Calculated properties

orthorhombic GeMgPdSnSr (space group C222_1)
functional: optB86b-vdW
unit cell volume: 457.2 Å³
number of atoms in the cell: 20
volume per atom: 22.86 Å³

BaMg6Cu2Au2 (space group Amm2)
functional: r²SCAN
unit cell volume (22 atoms): 461.3 Å³
volume per atom: 20.97 Å³

orthorhombic AsLiMg3Pt2 (space group Cmme)
functional: r²SCAN
unit cell volume (Z = 4): 489.4 Å³

trigonal Cs2LuS4Y (space group P-3m1)
functional: r²SCAN+D3(BJ)-ATM
unit cell volume (Z = 1): 224.4 Å³
volume per atom: 28.05 Å³

trigonal AgAl6Cu2Ni (space group P3m1)
functional: EAM (force field)
unit cell volume (10 atoms): 165.6 Å³

tetragonal Au4Ca2GaGe3 (space group P-4m2)
functional: AM05
unit cell volume: 201.5 Å³
number of atoms in the cell: 10

monoclinic Er2K3SbTe6 (space group C2/m)
functional: r²SCAN+rVV10
unit cell volume (24 atoms): 830.2 Å³
volume per atom: 34.59 Å³

In2GaSb2P (space group Imm2)
functional: PBEsol
unit cell volume (12 atoms): 352.1 Å³
volume per atom: 29.35 Å³

tetragonal BCrLiO4 (space group I-4)
functional: PBE
unit cell volume: 148.1 Å³
number of atoms in the cell: 14
volume per atom: 10.58 Å³

Tl2TeBr4 (space group I4/mmm)
functional: r²SCAN+rVV10
unit cell volume: 484.1 Å³
number of atoms in the cell: 14

tetragonal GeO4Zr (space group I4_1/a)
functional: vdW-DF3-opt2
unit cell volume (24 atoms): 253.2 Å³
volume per atom: 10.55 Å³

monoclinic BiSe2 (space group C2/m)
functional: r²SCAN+rVV10
unit cell volume (24 atoms): 670.3 Å³

monoclinic Se (space group C2/m)
functional: HSE06+D3(BJ)
unit cell volume: 428.6 Å³
number of atoms in the cell: 16

full-Heusler Co2GaV
functional: PET-OMATPES (a learned potential that was trained on r²SCAN), at its own relaxed structure and not DFT's
unit cell volume: 187.4 Å³
number of atoms in the cell: 16

orthorhombic AsGa4PSb2 (space group Pmm2)
functional: r²SCAN
unit cell volume: 200.0 Å³
number of atoms in the cell: 8

tetragonal BaO6RbWY (space group P4/nmm)
functional: r²SCAN
unit cell volume (20 atoms): 294.2 Å³
volume per atom: 14.71 Å³

hcp Ag (space group P63/mmc)
functional: PBEsol
unit cell volume: 33.34 Å³
number of atoms in the cell: 2
volume per atom: 16.67 Å³

rhombohedral BaTiO3 (space group R3m)
functional: MACE-MPA-0 (machine-learned potential)
unit cell volume (hexagonal axes): 202.2 Å³
number of atoms in the cell: 15

Al2NP (space group P3m1)
functional: r²SCAN
unit cell volume: 59.94 Å³
number of formula units Z: 1

orthorhombic Fe2Hf3Si3 (space group Cmcm)
functional: PBE
unit cell volume: 489.3 Å³
number of formula units Z: 4

RaTaSe3 (space group P63/mmc)
functional: r²SCAN+rVV10
unit cell volume: 269.6 Å³
number of atoms in the cell: 10

hexagonal InTe (space group P6_3/mmc)
functional: LDA
unit cell volume (Z = 4): 276.0 Å³
volume per atom: 34.50 Å³

hexagonal Pt2Si3 (space group P6_3/mmc)
functional: LDA
unit cell volume (Z = 2): 156.8 Å³

rhombohedral GaMn6Nb5Sc (space group R3m)
functional: r²SCAN
unit cell volume (hexagonal axes): 616.6 Å³
number of formula units Z: 3